At the r²SCAN level, PuAgAsO (P4/nmm, #129) shows an energy above hull (E_hull) of 35 meV atom⁻¹, a cohesive energy Ec of 4.65 eV/atom, a total density of states (TDOS) at EF of 0.38 per eV per atom, a γ_band of 3.64 mJ/(mol K²), a D_calc of 10.4 g/cm³ and a formation energy with SOC of -1.702 eV/atom. At the r²SCAN level, La2RhIr3As4 (P-4m2, #115) shows an energy above hull (E_hull) of 2 meV atom⁻¹, a cohesive energy Ec of 5.57 eV/atom, a total density of states (TDOS) at EF of 0.53 per eV per atom, a γ_band of 12.4 mJ/(mol K²), a D_calc of 11.14 g/cm³ and a formation energy with SOC of -0.941 eV/atom.